{"compound": "Sr6Sb2N", "space_group": "P21/c", "method": "r2SCAN+rVV10", "calculated band gap with spin-orbit coupling [eV]": 0.00}
{"compound": "Cr2SiO4", "space_group": "Fddd", "method": "DFT-r2SCAN", "density [g/cm³]": 4.27, "cohesive energy [eV/atom]": 5.63}
{"compound": "trigonal Al₂Ni₃PdZr₂", "space_group": "#156", "method": "DFT-HSE06", "calculated band gap [eV]": 0.00}
{"compound": "R-3m PdCoO2(0001) on P42/mnm SnO2(101)", "method": "r2SCAN+rVV10 with HSE06 band edges", "remark": "this method failed a lab check: a barrier's change between two metals on one substrate", "electron barrier [eV]": 0.655, "hole barrier [eV]": 2.20}
{"compound": "orthorhombic lead tetraborate", "space_group": "#31", "system": "Cl at the O position (Cl_O), site 2a at 0 0.76 0.39, in the growth that favours it most", "method": "r2SCAN with HSE06 band edges", "remark": "further charges may be stable", "formation energy with Fermi level in mid gap [eV]": 3.02}
{"compound": "monoclinic strontium pyroarsenate", "space_group": "#12", "method": "DFT-r2SCAN", "gap slope with pressure [meV/GPa]": 49.5, "calculated gap slope with log volume [eV]": -3.59, "calculated least direct gap slope with log volume [eV]": -4.03, "hydrostatic bulk modulus [GPa]": 72.6}
{"compound": "tetragonal Ga₃ZnLu", "space_group": "#107", "method": "DFT-HSE06", "energy of formation [eV per atom]": -0.33}
{"compound": "monoclinic CrV₄Ti", "space_group": "#11", "method": "DFT-r2SCAN", "nearest neighbours (V–V) [Å]": 2.55, "nearest neighbours (V–Cr) [Å]": 2.62, "nearest neighbours (Ti–V) [Å]": 2.64}
{"compound": "Co2Ag", "space_group": "I4/mmm", "method": "vdW-DF-cx", "volume [Å³ per atom]": 12.8}
{"compound": "CaF2", "space_group": "Fm-3m", "method": "DFT-HSE06", "calculated smallest direct gap [eV]": 9.652, "lab value": "smallest direct gap = 11.7 eV (fluorite, single crystal, Γ15-Γ1 interband transition, above exciton peak, reflection spectra)"}
{"compound": "tetragonal Pd₂Zr₂Ca", "space_group": "#139", "method": "MS1", "energy of formation [eV per atom]": -0.48}
{"compound": "trigonal LuLiSTe", "space_group": "#156", "method": "DFT-r2SCAN", "energy of formation [eV per atom]": -1.75}
{"compound": "monoclinic NbZr₃Cr₄F₂₄", "space_group": "#6", "method": "r2SCAN+U", "electron mass (along b) [m_e]": 23}
{"compound": "rhombohedral Pd₃Ca₂Sb", "space_group": "#166", "method": "DFT-r2SCAN", "mean Bader basin volume (Ca) [Å³]": 14.0, "mean Bader basin volume (Pd) [Å³]": 22.8, "mean Bader basin volume (Sb) [Å³]": 24.9}
{"compound": "amorphous Si58Nb30Zr7Ti5 oxide", "method": "r2SCAN+rVV10", "remark": "a learned potential made the glass", "density [g/cm³]": 3.206, "Young's modulus [GPa]": 67.474, "mean coordination of the cations": 4.557, "mean bond length [Å]": 1.780, "formation energy [eV/atom]": -2.963}
{"compound": "P63mc CdSe(10-10) on P42/mnm SnO2(110)", "method": "r2SCAN+rVV10", "work of separation [J/m²]": 1.19, "shortest distance across [Å]": 2.18, "interface dipole [eV]": -0.91}
{"compound": "hexagonal MnZr₃Sc₃Te₂", "space_group": "#189", "method": "r2SCAN+SOC", "spin magnetisation [T]": 0.18}
{"compound": "cubic SnPdIrMg (1 0 0)", "space_group": "#216", "system": "a half-occupied layer of MgSn termination above IrPd", "method": "DFT-r2SCAN", "tensile surface stress averaged over directions [N/m]": 2.4}
{"compound": "monoclinic ScAcRb₂S₄", "space_group": "#10", "method": "r2SCAN+rVV10", "mean electron mass [electron masses]": 0.78}
{"compound": "hexagonal MnTaB₄", "space_group": "#191", "method": "DFT-r2SCAN", "interband ε2 (3 eV)": 12, "interband ε2 (5 eV)": 9.0}
{"compound": "Al2AsSe4", "space_group": "P4/nnc", "method": "r2SCAN+rVV10", "bulk over shear modulus": 1.29, "longitudinal sound speed [km/s]": 3.82, "transverse sound speed [km/s]": 2.36, "mean sound speed [km/s]": 2.60, "Debye temperature [K]": 265, "minimum lattice thermal conductivity [W/(m K)]": 0.56}
{"compound": "trigonal CaO₂H₂(0001) grown on tetragonal Ca₂ZnN₂(001)", "method": "r2SCAN+rVV10 with HSE06 band edges", "valence offset (film less substrate) [eV]": -3.51, "conduction offset (film less substrate) [eV]": 1.03}
{"compound": "monoclinic NbLaCa₂O₆", "space_group": "#7", "system": "Zr at the La position (Zr_La)", "method": "DD-RSH-CAM", "transition level above valence band (+1/0) [eV]": 5.02, "transition level below conduction band (+1/0) [eV]": 1.39}
{"compound": "monoclinic RuLiNaO₃", "space_group": "#12", "method": "DFT-r2SCAN", "mean Bader charge (Na) [e]": 0.87, "mean Bader charge (Li) [e]": 0.91, "mean Bader charge (Ru) [e]": 1.78, "mean Bader charge (O) [e]": -1.18}